Simulation summary

SrGa$_{6}$ [No. 123]; MACE-MPA-0 (machine-learned potential); unit cell volume: 150.4 Å³; number of formula units Z: 1; volume per atom: 21.48 Å³
Fe2CoNi [P4/mmm]; MACE-MPA-0 (machine-learned potential); unit cell volume (12 atoms): 138.0 Å³
TcAu$_{2}$Tl$_{5}$ [No. 143]; r2SCAN meta-GGA; cell volume V: 1885 Å³; number of atoms in the cell: 72
Cu$_{5}$Sn$_{2}$Te$_{7}$ [No. 5]; r2SCAN+rVV10; unit cell volume: 771.7 Å³; number of atoms in the cell: 28
YZrPt [No. 129]; PET-OMat-S (machine-learned potential); unit cell volume: 146.6 Å³; number of atoms in the cell: 6
Sc$_{4}$ZrS [No. 15]; DFT (PBEsol); conventional cell volume: 528.4 Å³; number of formula units Z: 4
wurtzite cadmium telluride; r2SCAN+rVV10; conventional cell volume: 138.6 Å³; number of formula units Z: 2
Mg$_{2}$Rh$_{3}$In [No. 164]; r2SCAN meta-GGA; unit-cell volume: 91.92 Å³; number of atoms in the cell: 6
Sc$_{3}$GaO$_{6}$ [No. 146]; DFT (PBEsol); volume of the unit cell (hexagonal axes): 333.2 Å³; number of formula units Z: 3
fluorite-type lanthanum dihydride; r2SCAN meta-GGA; volume of the unit cell: 181.9 Å³; number of atoms in the cell: 12
Ca4ZnO5 [I4]; r2SCANh; conventional cell volume (Z = 2): 259.4 Å³
Zn4MnS5 [Cm]; r2SCAN meta-GGA; cell volume (40 atoms): 798.8 Å³; volume per atom: 19.97 Å³
BaAl2ZrO6 [R32]; DFT (PBEsol); unit-cell volume (hexagonal axes, 30 atoms): 325.0 Å³
α-spodumene (LiAlSi$_{2}$O$_{6}$); SevenNet-0 (machine-learned potential); volume of the unit cell (40 atoms): 402.3 Å³
InGa$_{4}$AlP$_{6}$ [No. 146]; DFT (PBEsol); volume of the conventional unit cell (hexagonal axes): 754.8 Å³; number of formula units Z: 3; volume per atom: 20.97 Å³
strontium iodide [No. 166]; BEEF-vdW; unit-cell volume (hexagonal axes): 910.4 Å³; number of formula units Z: 6; volume per atom: 50.58 Å³